Simulation summary

- perovskite YRuO3, (110) surface: r2SCAN E_surf 1.57 J m-2
- KBe6I13 (space group R-3), (10-11) surface: r²SCAN+rVV10 E_surf 0.24 J m-2
- yttrium sesquicarbide (Y2C3) (space group I-43d), (321) surface: r2SCAN E_surf 1.28 J m-2
- CaCu3Fe2Sb2O12 (space group Pn-3), (110) surface: r²SCAN+U+rVV10 E_surf 1.71 J m-2
- Nb5WOs2 (space group R-3m), (11-23) surface: r2SCAN E_surf 3.13 J m-2
- SrGa2 (space group P6/mmm), (0001) surface, ending in half a plane of Sr over 2 Ga: r2SCAN E_surf 1.01 J m-2
- VHfTaC3 (space group I4mm), (110) surface, 6.6 Å film: HSE03 (remark: doubtful: it includes the strain energy of another functional's geometry) E_surf 1.33 J m-2
- TiSeI (space group P2_1/m), (102) surface: r²SCAN+rVV10 E_surf 0.26 J m-2
- RaPtSi3 (space group I4mm), (001) surface: r2SCAN E_surf 0.77 J m-2
- V2B (space group I4/mcm), (112) surface: r2SCAN E_surf 3.48 J m-2
- Ba3Mn2As2Te2 (space group Pnma), (110) surface: r²SCAN+rVV10 E_surf 0.62 J m-2
- NaBeAsO4 (space group I-4), (100) surface: r2SCAN E_surf 0.79 J m-2
- Fe8HfSe15 (space group P1), (100) surface: r2SCAN (remark: perhaps lowered by a distortion) E_surf 0.25 J m-2
- Zn5Se4S (space group I-4), (120) surface: r²SCAN+rVV10 E_surf 0.58 J m-2
- La6IrSn2 (space group P-62m), (10-10) surface, 7.3 Å slab: HSE06 (remark: doubtful: it includes the strain energy of another functional's geometry) E_surf 0.84 J m-2
- Ir3Co (space group Imm2), (100) surface, 6.7 Å film: HSE06 (remark: doubtful: it includes the strain energy of another functional's geometry) E_surf 3.00 J m-2
- NbSiP (space group P4/nmm), (101) surface, top layer P, then Si: r2SCAN E_surf 1.99 J m-2
- N2SeS2O2 (space group C2/c), (201) surface: r²SCAN+rVV10 E_surf 0.16 J m-2
- Ag2MgTe2 (space group P-3m1), (01-13) surface: r²SCAN+rVV10 E_surf 0.56 J m-2
- BaCaTi2O6 (space group Amm2), (010) surface: r2SCAN E_surf 1.04 J m-2
- Cu2Ti3Ta2O13 (space group C2/c), (601) surface: r²SCAN+U E_surf 1.22 J m-2
- Ti3Ru4Si (space group R-3m), (10-11) surface: r2SCAN E_surf 3.01 J m-2
- lithium borocarbide (LiBC) (space group I4_1md), (211) surface: r2SCAN E_surf 1.04 J m-2
- V5Pd (space group C2/m), (100) surface, 17.7 Å film: PBEsol E_surf 3.23 J m-2
- La4As3 (space group I-43d), (211) surface: r²SCAN+rVV10 E_surf 1.09 J m-2
- Ho2Re2C3 (space group C2/m), (31-1) surface: PBEsol E_surf 1.59 J m-2
- K2NaFeO3 (space group Cmme), (111) surface: r2SCAN (remark: may be polar) E_surf 0.67 J m-2
- LiNbIrAl (space group F-43m), (110) surface, 8.6 Å slab: PBEsol E_surf 2.37 J m-2
- MnSb2O4 (space group P4_2/mbc), (100) surface, top layer SbO2, then Sb: r²SCAN+U E_surf 0.42 J m-2
- MgZr2O5 (space group Cmcm), (023) surface: r2SCAN E_surf 1.07 J m-2
- Cd2Nb2O7 (space group Fd-3m), (111) surface: r2SCAN (remark: may be polar) E_surf 1.75 J m-2
- PtTiO4 (space group Cmmm), (100) surface: r²SCAN+U E_surf 1.52 J m-2